Crystal, Space group, Method, Result
Tb2SeF4, "R-3m, No. 166", DFT-r2SCAN, "volume of the conventional unit cell (hexagonal axes, Z = 3) 302.8 Å³; volume per atom 14.42 Å³"
Ag4TeO5, "P-1, No. 2", DFT-PBEsol, unit cell volume (Z = 2) 276.7 Å³; volume per atom 13.84 Å³
Ni8PdAuSn2, "P-1, No. 2", PET-OMat-S (machine-learned potential), unit-cell volume (12 atoms) 158.5 Å³
Zn2AuSbO6, "P2/m, No. 10", r2SCAN+rVV10, unit cell volume (10 atoms) 118.3 Å³; volume per atom 11.83 Å³
CsRb2CrO4, "I-42m, No. 121", r2SCAN+U, unit cell volume 343.2 Å³; number of atoms in the cell 16
CoCr2O4 (cobalt chromite), "Fd-3m, No. 227", rigid-ion Morse (force field), unit cell volume (Z = 8) 589.6 Å³
CoCr2O7, "C2, No. 5", DFT-PBE, unit cell volume (20 atoms) 270.0 Å³
ScRu2, "Fd-3m, No. 227", DFT-r2SCAN, unit-cell volume (24 atoms) 388.1 Å³
Ru3Fe3S8, "R-3m, No. 166", MACE-MPA-0 (machine-learned potential), unit cell volume (hexagonal axes) 661.6 Å³; number of atoms in the cell 42
BaSr2SnO, "P4/mmm, No. 123", LAK, unit-cell volume (5 atoms) 151.1 Å³
KMnVF6, "P312, No. 149", DFT-r2SCAN, cell volume V 143.7 Å³; number of formula units Z 1; volume per atom 15.97 Å³
cubic gallium(III) nitride, -, BEEF-vdW, unit cell volume (8 atoms) 95.06 Å³